Calculated properties

F₇SrTa (space group P2₁/m, monoclinic) by HSE06 -> volume of the unit cell 242.4 Å³, number of formula units Z 2, volume per atom 13.46 Å³
BaHfTe₂ (space group Pm, monoclinic) by r2SCAN -> unit cell volume (Z = 16) 2358 Å³, volume per atom 36.84 Å³
C₄MoSi₃ (space group Cm, monoclinic) by HSE06 -> volume of the unit cell 175.0 Å³, number of formula units Z 2
AlGeTa₄ (space group I422, tetragonal) by PET-OMAD-S (machine-learned potential) -> unit cell volume 199.2 Å³, number of atoms in the cell 12, volume per atom 16.60 Å³
Nb₂O₇Rh (space group P4₂/mnm, tetragonal) by r2SCAN+rVV10 -> volume of the unit cell (40 atoms) 468.0 Å³
Ge2ScBiSeTe4 (space group Cm) by PBEsol -> volume of the unit cell 521.0 Å³, number of atoms in the cell 18
(H3O)GeF5 (space group P21) by r2SCAN -> unit cell volume 221.0 Å³, number of formula units Z 2, volume per atom 11.05 Å³
Na3CuF7 (space group Cm) by r2SCAN -> conventional cell volume 277.0 Å³, number of atoms in the cell 22
Bi₃Ga₃Se₂Te₄ (space group P1̄, triclinic) by N12 -> conventional cell volume 346.8 Å³, number of atoms in the cell 12
Bi₂Rb₃Se₆U (space group C2/m, monoclinic) by r2SCAN+rVV10 -> volume of the unit cell (Z = 2) 766.1 Å³
F₆MoSb (space group R3̄, rhombohedral) by PBEsol+U -> unit cell volume (hexagonal axes, Z = 3) 342.7 Å³
AlCu₃InO₆ (space group R3m, rhombohedral) by SevenNet-l3i5 (machine-learned potential) -> unit cell volume (hexagonal axes) 386.1 Å³, number of atoms in the cell 33, volume per atom 11.70 Å³